## body-centered cubic Li, I-43d starting geometry
DFT-PBE results
N(E) within ~0.4 eV of EF: 0.474 states/eV per atom
E − E_bcc: 0.00 meV atom⁻¹